First-principles data

formula; symmetry; functional; remark; result
monoclinic Pb3ZrTi2O9; Cm; DFT (r2SCAN); signs depend on the cell's orientation; "clamped-ion electro-optic coefficient r13 -1.06 pm/V; clamped-ion electro-optic coefficient r62 -1.36 pm/V; clamped-ion electro-optic coefficient r33 1.38 pm/V; clamped-ion electro-optic coefficient r53 -0.22 pm/V; clamped-ion electro-optic coefficient r11 -1.32 pm/V; clamped-ion electro-optic coefficient r42 0.91 pm/V"
orthorhombic Ag2SnSiS4; Pmn21; DFT (r2SCAN); signs depend on the cell's orientation; "clamped-ion electro-optic coefficient r51 0.79 pm/V; clamped-ion electro-optic coefficient r13 0.63 pm/V; clamped-ion electro-optic coefficient r42 0.57 pm/V; clamped-ion electro-optic coefficient r23 0.63 pm/V; clamped-ion electro-optic coefficient r33 -1.83 pm/V"
orthorhombic Ga4SnO7; Pmn21; DFT (r2SCAN); signs depend on the cell's orientation; "clamped-ion electro-optic coefficient r42 -0.36 pm/V; clamped-ion electro-optic coefficient r51 -0.47 pm/V; clamped-ion electro-optic coefficient r13 -0.44 pm/V; clamped-ion electro-optic coefficient r23 -0.35 pm/V; clamped-ion electro-optic coefficient r33 0.65 pm/V"
hexagonal Y3CuSiSe7; P63; DFT (r2SCAN); signs depend on the cell's orientation; "clamped-ion electro-optic coefficient r13 -0.14 pm/V; clamped-ion electro-optic coefficient r33 -0.61 pm/V; clamped-ion electro-optic coefficient r51 -0.14 pm/V; clamped-ion electro-optic coefficient r41 0.00 pm/V"
tetragonal LiGeBO4; I-4; DFT (r2SCAN); signs depend on the cell's orientation; "clamped-ion electro-optic coefficient r51 -0.65 pm/V; clamped-ion electro-optic coefficient r13 -0.66 pm/V; clamped-ion electro-optic coefficient r41 0.62 pm/V; clamped-ion electro-optic coefficient r63 0.62 pm/V"
orthorhombic Cu3VTe2Se2; Cmm2; DFT (r2SCAN); signs depend on the cell's orientation; "clamped-ion electro-optic coefficient r51 -1.21 pm/V; clamped-ion electro-optic coefficient r33 0.92 pm/V; clamped-ion electro-optic coefficient r13 -1.10 pm/V; clamped-ion electro-optic coefficient r42 0.19 pm/V; clamped-ion electro-optic coefficient r23 0.19 pm/V"
tetragonal Sr2Cu2SeSF2; P4mm; DFT (r2SCAN); signs depend on the cell's orientation; "clamped-ion electro-optic coefficient r51 0.00 pm/V; clamped-ion electro-optic coefficient r33 -0.17 pm/V; clamped-ion electro-optic coefficient r13 0.00 pm/V"
monoclinic barium calcium borate fluoride (BaCa(BO3)F); Cm; DFT (r2SCAN); signs depend on the cell's orientation; "clamped-ion electro-optic coefficient r23 0.46 pm/V; clamped-ion electro-optic coefficient r13 -0.47 pm/V; clamped-ion electro-optic coefficient r51 -0.49 pm/V; clamped-ion electro-optic coefficient r33 -0.02 pm/V; clamped-ion electro-optic coefficient r31 0.07 pm/V; clamped-ion electro-optic coefficient r62 0.07 pm/V"
orthorhombic Bi2TiO5; Cmc21; DFT (r2SCAN); signs depend on the cell's orientation; "clamped-ion electro-optic coefficient r42 0.51 pm/V; clamped-ion electro-optic coefficient r23 0.51 pm/V; clamped-ion electro-optic coefficient r13 0.39 pm/V; clamped-ion electro-optic coefficient r51 0.39 pm/V; clamped-ion electro-optic coefficient r33 -0.49 pm/V"
Y3ScO6; Cmc21; DFT (r2SCAN); signs depend on the cell's orientation; "clamped-ion electro-optic coefficient r33 0.98 pm/V; clamped-ion electro-optic coefficient r13 -0.88 pm/V; clamped-ion electro-optic coefficient r51 -0.84 pm/V; clamped-ion electro-optic coefficient r42 -0.43 pm/V; clamped-ion electro-optic coefficient r23 -0.46 pm/V"
triclinic Ag2AsPSe4; P1; r2SCAN and r2SCAN+rVV10; signs depend on the cell's orientation; "clamped-ion electro-optic coefficient r22 -3.46 pm/V; clamped-ion electro-optic coefficient r11 -2.31 pm/V; clamped-ion electro-optic coefficient r43 -1.02 pm/V; clamped-ion electro-optic coefficient r63 -2.20 pm/V; clamped-ion electro-optic coefficient r32 -0.78 pm/V; clamped-ion electro-optic coefficient r53 -1.40 pm/V"
rhombohedral ScInSeS; R3m; DFT (r2SCAN); signs depend on the cell's orientation; "clamped-ion electro-optic coefficient r33 2.47 pm/V; clamped-ion electro-optic coefficient r22 -1.00 pm/V; clamped-ion electro-optic coefficient r13 -0.22 pm/V; clamped-ion electro-optic coefficient r51 -0.21 pm/V"
defect chalcopyrite HgAl2Se4; -; DFT (r2SCAN); signs depend on the cell's orientation; "clamped-ion electro-optic coefficient r41 -3.12 pm/V; clamped-ion electro-optic coefficient r63 -2.90 pm/V; clamped-ion electro-optic coefficient r51 0.78 pm/V; clamped-ion electro-optic coefficient r13 0.72 pm/V"
hexagonal zinc monosulfide (ZnS); P63mc; DFT (r2SCAN); signs depend on the cell's orientation; "clamped-ion electro-optic coefficient r33 -1.56 pm/V; clamped-ion electro-optic coefficient r13 0.76 pm/V; clamped-ion electro-optic coefficient r51 0.76 pm/V"
pirquitasite (AZTS); I-4; DFT (r2SCAN); signs depend on the cell's orientation; "clamped-ion electro-optic coefficient r41 -2.16 pm/V; clamped-ion electro-optic coefficient r63 -2.13 pm/V; clamped-ion electro-optic coefficient r13 -0.98 pm/V; clamped-ion electro-optic coefficient r51 -1.00 pm/V"
tetragonal MgAs2; I4122; DFT (r2SCAN); signs depend on the cell's orientation; clamped-ion electro-optic coefficient r41 0.00 pm/V
monoclinic yttrium oxide nitrate hydroxide (Y4O(NO3)(OH)9); P21; DFT (r2SCAN); signs depend on the cell's orientation; "clamped-ion electro-optic coefficient r52 0.13 pm/V; clamped-ion electro-optic coefficient r63 0.12 pm/V; clamped-ion electro-optic coefficient r43 0.13 pm/V; clamped-ion electro-optic coefficient r61 0.02 pm/V; clamped-ion electro-optic coefficient r41 0.13 pm/V; clamped-ion electro-optic coefficient r12 0.02 pm/V"
orthorhombic Rb6Si10O23; Amm2; DFT (r2SCAN); signs depend on the cell's orientation; "clamped-ion electro-optic coefficient r42 0.44 pm/V; clamped-ion electro-optic coefficient r33 -0.33 pm/V; clamped-ion electro-optic coefficient r23 0.44 pm/V; clamped-ion electro-optic coefficient r51 -0.18 pm/V; clamped-ion electro-optic coefficient r13 -0.18 pm/V"
Bi6ZrO8(PO4)2; C2; DFT (r2SCAN); signs depend on the cell's orientation; "clamped-ion electro-optic coefficient r43 0.09 pm/V; clamped-ion electro-optic coefficient r61 0.17 pm/V; clamped-ion electro-optic coefficient r32 0.09 pm/V; clamped-ion electro-optic coefficient r12 0.18 pm/V; clamped-ion electro-optic coefficient r22 0.26 pm/V; clamped-ion electro-optic coefficient r52 -0.01 pm/V"
rhombohedral BiScS3; R3c; DFT (r2SCAN); signs depend on the cell's orientation; "clamped-ion electro-optic coefficient r13 -0.04 pm/V; clamped-ion electro-optic coefficient r33 0.42 pm/V; clamped-ion electro-optic coefficient r22 -0.01 pm/V; clamped-ion electro-optic coefficient r51 -0.04 pm/V"
cubic CdZn3S4; P-43m; DFT (r2SCAN); signs depend on the cell's orientation; clamped-ion electro-optic coefficient r41 -1.50 pm/V
orthorhombic tungstyl chloride (WO2Cl2); Pmc21; r2SCAN and r2SCAN+rVV10; signs depend on the cell's orientation; "clamped-ion electro-optic coefficient r33 3.87 pm/V; clamped-ion electro-optic coefficient r13 0.56 pm/V; clamped-ion electro-optic coefficient r51 0.47 pm/V; clamped-ion electro-optic coefficient r42 0.22 pm/V; clamped-ion electro-optic coefficient r23 0.23 pm/V"
GePN3; P21; DFT (r2SCAN); signs depend on the cell's orientation; "clamped-ion electro-optic coefficient r22 1.00 pm/V; clamped-ion electro-optic coefficient r43 -1.16 pm/V; clamped-ion electro-optic coefficient r12 -0.41 pm/V; clamped-ion electro-optic coefficient r32 -1.05 pm/V; clamped-ion electro-optic coefficient r63 0.29 pm/V; clamped-ion electro-optic coefficient r61 -0.40 pm/V"
tetragonal Cu4ZrSe4; I-42m; DFT (r2SCAN); signs depend on the cell's orientation; "clamped-ion electro-optic coefficient r63 3.52 pm/V; clamped-ion electro-optic coefficient r41 3.49 pm/V"
triclinic MgGaAlTeSe3; P1; r2SCAN and r2SCAN+rVV10; signs depend on the cell's orientation; "clamped-ion electro-optic coefficient r41 2.76 pm/V; clamped-ion electro-optic coefficient r52 2.75 pm/V; clamped-ion electro-optic coefficient r63 2.87 pm/V; clamped-ion electro-optic coefficient r11 0.80 pm/V; clamped-ion electro-optic coefficient r53 0.69 pm/V; clamped-ion electro-optic coefficient r23 0.68 pm/V"
MgZnSe2; I-42d; r2SCAN and r2SCAN+rVV10; signs depend on the cell's orientation; "clamped-ion electro-optic coefficient r41 -1.46 pm/V; clamped-ion electro-optic coefficient r63 -1.48 pm/V"
tetragonal SrCu2SiS4; I-42m; DFT (r2SCAN); signs depend on the cell's orientation; "clamped-ion electro-optic coefficient r41 0.06 pm/V; clamped-ion electro-optic coefficient r63 0.05 pm/V"
orthorhombic SrCaHf2O6; Pmc21; DFT (r2SCAN); signs depend on the cell's orientation; "clamped-ion electro-optic coefficient r51 0.06 pm/V; clamped-ion electro-optic coefficient r13 0.06 pm/V; clamped-ion electro-optic coefficient r42 0.00 pm/V; clamped-ion electro-optic coefficient r23 0.00 pm/V; clamped-ion electro-optic coefficient r33 0.02 pm/V"